{"compound": "Ra2AcRuO6", "space_group": "C2/m", "method": "DFT (r2SCAN)", "mean spins with what they induce (Ru) [μB]": 2.93}
{"compound": "HgCrBr3", "space_group": "R-3", "method": "r²SCAN+U+rVV10", "mean spins with what they induce (Cr) [μB]": 3}